DFT results

L10 VPt, T = 300 K by r²SCAN (remark: metallic, and in good metals electrons carry most of the heat; the lattice part leaves out scattering by electrons, so may be too high) → electronic thermal conductivity κ_e at 300 K estimated using the Wiedemann-Franz law 56 W/(m·K), lattice heat conductivity 20 W/(m·K), lattice thermal conductivity κ_pure of isotopically pure material 20 W/(m·K), lattice thermal conductivity at a crystallite size of 100 nm 13 W/(m·K), phonon thermal diffusivity D_ph 7.2 mm²/s, isochoric heat capacity per unit volume 2.74 MJ/(m³ K), heat-capacity-weighted phonon–phonon linewidth in per cent of frequency 0.84
tetragonal BaLa2Mg3 (#123) by r²SCAN (remark: metallic, and in good metals electrons carry most of the heat) → Wiedemann–Franz estimate of the electron thermal conductivity in PBEsol at 300 K 9.7 W/(m·K), B/G 1.61, longitudinal speed of sound 3.53 km s⁻¹, transverse acoustic velocity 2.06 km s⁻¹, mean sound speed 2.28 km s⁻¹, Debye temperature θ_D 209 K, minimum lattice thermal conductivity κ_min 0.40 W/(m·K)
CaPdN (P42/mmc) by r²SCAN (remark: metallic, and in good metals electrons carry most of the heat) → electronic thermal conductivity κ_e at 300 K estimated using the Wiedemann-Franz law 120 W/(m·K), B/G 2.26, longitudinal speed of sound 5.58 km s⁻¹, transverse acoustic velocity 2.94 km s⁻¹, mean sound speed 3.29 km s⁻¹, Debye temperature θ_D 384 K, minimum lattice thermal conductivity κ_min 0.98 W/(m·K)
cubic TaW (#227) by r²SCAN (remark: metallic, and in good metals electrons carry most of the heat) → electronic thermal conductivity κ_e at 300 K estimated using the Wiedemann-Franz law 100 W/(m·K), B/G 3.44, longitudinal speed of sound 4.46 km s⁻¹, transverse acoustic velocity 2.04 km s⁻¹, mean sound speed 2.30 km s⁻¹, Debye temperature θ_D 268 K, minimum lattice thermal conductivity κ_min 0.73 W/(m·K)